Calculated properties

With r2SCAN+U, we obtain for garnet-type Mn$_{3}$Al$_{2}$Ge$_{3}$O$_{12}$ a total magnetic moment per formula unit of 0.00 μB.
With DFT (r2SCAN), we obtain for monoclinic BaHf(PO$_{4}$)$_{2}$ in C2/m a magnetic moment of 0.00 μB per formula unit.
Calculations on trigonal BaCd$_{2}$Sb$_{2}$ in P$\bar{3}$m1 with r2SCAN+rVV10 yield a net moment per formula unit of 0.00 μB.
With DFT (r2SCAN), we obtain for orthorhombic CaVO$_{3}$ in Pnma a magnetic moment of 1.0 μB per formula unit.
With r2SCAN+rVV10, we obtain for Cs2SeCl6 in P42/m a total spin moment of 0.00 μB/formula unit.
Calculations on cubic TaRu$_{3}$ in Pm$\bar{3}$m with DFT (r2SCAN) yield a total magnetic moment per formula unit of 0.00 μB.
Calculations on Hf2CrN3 in P-3m1 with DFT (PBE) (remark: not the ground state) yield a total magnetic moment of 1.93 μB per formula unit.
Calculations on ScTiAg4 in P4/mmm with DFT (PBEsol) (remark: other calculations of this phase find no net moment) yield a magnetic moment of 0.53 μB per formula unit.
With DFT (PBEsol), we obtain for PdNi2 in P-3m1 a magnetic moment per formula unit of 1.57 μB.
With DFT (PBEsol), we obtain for tetragonal IrRh$_{2}$Co$_{5}$ in I4/mmm (remark: another spin order may be lower) a total spin moment of 8.32 μB/formula unit.
With DFT (r2SCAN), we obtain for DyCu3S3 in R-3 (remark: 4f moments left out) a total magnetic moment of 0.00 μB/formula unit.
With r2SCAN+rVV10, we obtain for perovskite NaSbO$_{3}$ in Pnma a total magnetic moment of 0.00 μB/formula unit.
With vdW-DF-cx, we obtain for MnPdNi4 in F-43m a net moment of 5.16 μB/formula unit.
Calculations on Ba3Pb3V4O16 in P1 with DFT (r2SCAN) yield a net moment per formula unit of 0.00 μB.
With DFT (PBEsol), we obtain for trigonal Cd$_{3}$PrBi$_{2}$ in P$\bar{3}$m1 (remark: another spin order may be lower) a net magnetic moment per formula unit of 2.53 μB.
Calculations on hexagonal RuCu$_{3}$Si$_{3}$ in P6$_{3}$/mmc with DFT (r2SCAN) yield a magnetic moment of 0.00 μB/formula unit.